| Formula | Space group | Theory | Cell volume (16 atoms) [Å³] |
|---|---|---|---|
| KAlSe$_{2}$ | C2 | WC | 544.2 |